Computed values

At the r2SCAN+rVV10 level, Cs$_2$CaYbAs$_2$ (P-4m2) shows an interband absorption edge of 0.55 eV, a solar absorptivity of the opaque material of 77 %, a visible transmittance T$_{vis}$ at a film thickness of 10 nm of 78 %, a hyperbolic bandwidth of 0.00 eV and a mean imaginary part of the interband dielectric function from 800 to 2500 nm of 2.1.

According to r2SCAN+rVV10, W$_2$MoTe$_4$S$_2$ (P3m1) has an interband absorption edge of 1.28 eV, a solar absorptivity of the opaque material of 60 %, a visible transmittance T$_{vis}$ at a film thickness of 10 nm of 32 %, a hyperbolic bandwidth of 0.00 eV and a mean imaginary part of the interband dielectric function from 800 to 2500 nm of 1.1.

At the r2SCAN+rVV10 level, YInTe$_2$ (R-3m) shows an interband absorption edge of 1.65 eV, a solar absorptivity of the opaque material of 64 %, a visible transmittance T$_{vis}$ at a film thickness of 10 nm of 43 %, a hyperbolic bandwidth of 0.00 eV and a mean imaginary part of the interband dielectric function from 800 to 2500 nm of 0.06.

At the r2SCAN level, VCoRhGa (F-43m) shows an interband absorption edge of 0.44 eV, a solar absorptivity of the opaque material of 44 %, a visible transmittance T$_{vis}$ at a film thickness of 10 nm of 10 % and a mean imaginary part of the interband dielectric function from 800 to 2500 nm of 28.